Simulation summary

lanthanum orthoantimonate (space group No. 65) by DFT-PBEsol => electron effective mass 0.37 electron masses
Cd2Mg3S3Se2 (space group No. 160) by DFT-HSE06 => lowest optical phonon at the zone centre (negative if imaginary) 28.34 cm⁻¹
B19 TiPt (space group No. 51), (101) surface, outermost layer Ti, subsurface Pt by DFT-r2SCAN => surface energy 2.4 J/m²
Zr3InS (space group No. 63) by DFT-r2SCAN => states at the Fermi level per eV per atom of its element (Zr 4d) 0.82, states at the Fermi level per eV per atom of its element (In 5s) 0.020, states at the Fermi level per eV per atom of its element (In 5p) 0.17, states at the Fermi level per eV per atom of its element (S 3p) 0.049
MnPtNi2 (space group No. 123), fixed MnPtPd2 cell by DFT-r2SCAN => magnetic moment 1.5 μB per atom
Fe2SeS2 (space group Pmmn) by r2SCAN+rVV10 => largest atomic moment 3.19 μB, magnetisation 0.00 T, lead of parallel spins over the best other order -474 meV per magnetic atom
ZnNiVO4 (space group No. 20) by r2SCAN+U => field gradient Vzz (Ni) -1.04 ×10²¹ V/m², field gradient's asymmetry (Ni) 0.41, quadrupole coupling size (Ni) 4.07 MHz, highest NQR line (Ni) 2.09 MHz, field gradient Vzz (V) 7.67 ×10²¹ V/m², field gradient's asymmetry (V) 0.78
Ni3Ge4 (space group No. 12) by DFT-r2SCAN => permittivity at 633 nm (ε1) 1.2, permittivity at 633 nm (ε2) 23
HgNb2O6 (space group No. 60) by DFT-r2SCAN => bulk modulus 128 GPa
C15H16N4O (space group No. 2) by r2SCAN+rVV10 => field gradient Vzz (O) -12.9 ×10²¹ V/m², field gradient's asymmetry (O) 0.71, quadrupole coupling size (O) 7.97 MHz, highest NQR line (O) 2.21 MHz
SrPbCdO4 (space group No. 10) by DFT-r2SCAN => electron effective mass 0.29 electron masses
scandium thiophosphate (space group No. 2) by r2SCAN+rVV10 => energy above hull 0.0 meV/atom, cohesive energy 4.44 eV/atom, density 2.57 g/cm³
C10H8CdCl2I2N2 (space group P21/c) by r2SCAN+SOC => r2SCAN gap with the coupling 2.72 eV
ordered Ga0.5Al0.5N (space group No. 26) by r2SCAN with independent particles and HSE06's gap, where absorption reaches 1 per μm => photon energy at which absorption reaches 1 per μm 4.40 eV
4H-carborundum, Te–vacancy pair moving on the Si sublattice, q=+1, unpaired electrons: 1 by DFT-r2SCAN (remark: this method missed its lab check) => migration barrier (within the (0 0 1) plane) 5.63 eV
RhPSe (space group No. 61) by DFT-HSE06 => calculated band gap 1.5 eV